Calculated properties

| Compound | Symmetry | System | Theory | Thermoelectric power from AMSET for 10¹⁹ holes/cm³ at 600 K [uV/K] | (S²σ)_max for hole doping (AMSET, T = 600 K) [μW/(cm K²)] | AMSET best-axis power factor S²σ at optimal hole doping at 600 K [μW/(cm K²)] | Ratio of the maximum p-type power factor along the best axis to the worst-axis power factor at the same carrier concentration (AMSET, 600 K) | Dimensionless figure of merit at 600 K, optimized over hole concentration, for an assumed phonon thermal conductivity |
|---|---|---|---|---|---|---|---|---|
| cadmium zinc antimonide CdZn2Sb3 | P21/c | temperature: 600, bands: hse06, carriers: holes, doping: 19 | AMSET without the carriers' screening of phonons (r2SCAN's bands fitted to HSE06's, with spin-orbit coupling) | 317 | 28.6 | 51.3 | 3.1 | 1.05 |
| copper tungsten oxide Cu4WO5 | I-4 | temperature: 600, bands: hse06, carriers: holes, doping: 19 | AMSET without the carriers' screening of phonons (r2SCAN's bands fitted to HSE06's, with spin-orbit coupling) | 509 | 10.4 | 32.2 | 680.1 | 0.42 |
| barium niobium telluride BaNb2Te4 | Pbcm | temperature: 600, bands: hse06, carriers: holes, doping: 19 | AMSET without the carriers' screening of phonons (r2SCAN's bands fitted to HSE06's, with spin-orbit coupling) | 366 | 13.4 | 19.4 | 6.6 | 0.64 |